| compound | space group | case | theory | result |
|---|---|---|---|---|
| NbBi3O7 | C2221, No. 20 | (001) surface, outermost layer O, subsurface O and BiNb and, on the other side, outermost layer Bi2O3, subsurface O | r²SCAN | average surface energy 0.49 J/m2; mean direction-averaged surface stress (tensile positive) 0.0 N/m |
| PtNa2I6 | R-3, No. 148 | +1.5% uniaxial strain along [11-20] | HSE06+D3(BJ) | softest optical mode frequency at q = 0 (negative if unstable) 38.41 cm-1 |